DFT results

4H-Ge in P6$_3$/mmc; PW91; unit-cell volume 193.1 Å³; number of atoms in the cell 8; volume per atom 24.13 Å³
Zr6N6TeS2 in P-31m; AM05; unit cell volume (Z = 1) 226.3 Å³